First-principles data

Formula; Space group; Case; Functional; Electronic heat capacity coefficient γ [mJ/(mol K²)]
Zr3TiSb2As2; P-6m2; -; PBEsol+DMFT; 6.616
Mo3VS8 (molybdenum vanadium sulfide); P-6m2; under 3 GPa; PBEsol+DMFT; 11.05